First-principles data

DFT (r2SCAN) gives NaLiSn2S4 (space group Fmm2, orthorhombic) a bare conduction-electron plasma energy E_p of 3.50 eV, an unscreened plasma energy (minimum over polarisation directions) of 1.59 eV, an energy of the lowest-lying plasmon of 2.57 eV, an optical transparency window width ΔE above the plasmon of 0.00 eV and a solar absorptance α_s (opaque) of 65 %. DFT (r2SCAN) predicts that Hf2AuGa2 (space group P4/mbm, tetragonal) has a bare conduction-electron plasma energy E_p of 2.75 eV, an unscreened plasma energy (minimum over polarisation directions) of 1.97 eV, an energy of the lowest-lying plasmon of 15.05 eV, a solar absorptance α_s (opaque) of 49 %, a visible transmittance T_vis at a film thickness of 10 nm of 22 % and a hyperbolic spectral bandwidth Δ(ħω) of 0.10 eV. DFT (r2SCAN) predicts that TiCuP (space group Pnma, orthorhombic) has a bare conduction-electron plasma energy E_p of 2.35 eV, an unscreened plasma energy (minimum over polarisation directions) of 2.24 eV, an energy of the lowest-lying plasmon of 19.65 eV, a solar absorptance α_s (opaque) of 47 %, a visible transmittance T_vis at a film thickness of 10 nm of 31 % and a hyperbolic spectral bandwidth Δ(ħω) of 0.00 eV. DFT (r2SCAN) gives Sr2YPt9 (space group R-3m, rhombohedral) a bare conduction-electron plasma energy E_p of 3.51 eV, an unscreened plasma energy (minimum over polarisation directions) of 2.74 eV, a LSPR quality factor −ε′/ε″ (λ = 633 nm) of 0.41, a solar absorptance α_s (opaque) of 37 %, a visible transmittance T_vis at a film thickness of 10 nm of 24 % and a hyperbolic spectral bandwidth Δ(ħω) of 0.00 eV. DFT (r2SCAN) gives Cu2Au6Zn (space group P42/mnm, tetragonal) a bare conduction-electron plasma energy E_p of 7.25 eV, an unscreened plasma energy (minimum over polarisation directions) of 6.89 eV, a LSPR quality factor −ε′/ε″ (λ = 633 nm) of 2.5, a solar absorptance α_s (opaque) of 21 %, a visible transmittance T_vis at a film thickness of 10 nm of 48 % and a hyperbolic spectral bandwidth Δ(ħω) of 0.00 eV. DFT (r2SCAN) gives CaIrGe2Si (space group I4mm, tetragonal) a bare conduction-electron plasma energy E_p of 4.50 eV, an unscreened plasma energy (minimum over polarisation directions) of 4.11 eV, an energy of the lowest-lying plasmon of 17.45 eV, a LSPR quality factor −ε′/ε″ (λ = 633 nm) of 0.60, a solar absorptance α_s (opaque) of 40 % and a visible transmittance T_vis at a film thickness of 10 nm of 31 %. DFT (r2SCAN) predicts that IrGaAl (space group Pnma, orthorhombic) has a bare conduction-electron plasma energy E_p of 4.64 eV, an unscreened plasma energy (minimum over polarisation directions) of 2.83 eV, an energy of the lowest-lying plasmon of 19.86 eV, a solar absorptance α_s (opaque) of 54 %, a visible transmittance T_vis at a film thickness of 10 nm of 31 % and a hyperbolic spectral bandwidth Δ(ħω) of 0.55 eV. DFT (r2SCAN) gives Mg3Pd5 (space group Pbam) a bare conduction-electron plasma energy E_p of 4.54 eV, an unscreened plasma energy (minimum over polarisation directions) of 4.08 eV, a LSPR quality factor −ε′/ε″ (λ = 633 nm) of 0.49, a solar absorptance α_s (opaque) of 35 %, a visible transmittance T_vis at a film thickness of 10 nm of 28 % and a hyperbolic spectral bandwidth Δ(ħω) of 0.00 eV. r²SCAN+rVV10 predicts that La3SiBr3 (space group I4132) has a bare conduction-electron plasma energy E_p of 1.69 eV, an energy of the lowest-lying plasmon of 10.14 eV, a solar absorptance α_s (opaque) of 68 %, a visible transmittance T_vis at a film thickness of 10 nm of 67 % and an absorptive part ε_2 of the interband dielectric function averaged from 800 to 2500 nm of 14. r²SCAN+rVV10 predicts that ScTeSe (space group Cmcm) has a bare conduction-electron plasma energy E_p of 3.52 eV, an unscreened plasma energy (minimum over polarisation directions) of 1.18 eV, an energy of the lowest-lying plasmon of 1.47 eV, an interband threshold energy E_ib of 0.73 eV, an optical transparency window width ΔE above the plasmon of 0.00 eV and a solar absorptance α_s (opaque) of 63 %. DFT (r2SCAN) predicts that ScTiRuRh (space group P4mm, tetragonal) has a bare conduction-electron plasma energy E_p of 2.98 eV, an unscreened plasma energy (minimum over polarisation directions) of 2.72 eV, an energy of the lowest-lying plasmon of 10.77 eV, a solar absorptance α_s (opaque) of 44 %, a visible transmittance T_vis at a film thickness of 10 nm of 22 % and a hyperbolic spectral bandwidth Δ(ħω) of 0.00 eV. DFT (r2SCAN) predicts that SrPd12P6 (space group R-3m, rhombohedral) has a bare conduction-electron plasma energy E_p of 2.00 eV, an energy of the lowest-lying plasmon of 17.50 eV, a LSPR quality factor −ε′/ε″ (λ = 633 nm) of 0.13, a solar absorptance α_s (opaque) of 47 %, a visible transmittance T_vis at a film thickness of 10 nm of 37 % and a hyperbolic spectral bandwidth Δ(ħω) of 0.00 eV. r²SCAN+rVV10 gives SrIn2Bi2 (space group Cmcm, orthorhombic) a bare conduction-electron plasma energy E_p of 4.63 eV, an unscreened plasma energy (minimum over polarisation directions) of 1.57 eV, an energy of the lowest-lying plasmon of 12.18 eV, a solar absorptance α_s (opaque) of 32 %, a visible transmittance T_vis at a film thickness of 10 nm of 17 % and a hyperbolic spectral bandwidth Δ(ħω) of 0.00 eV.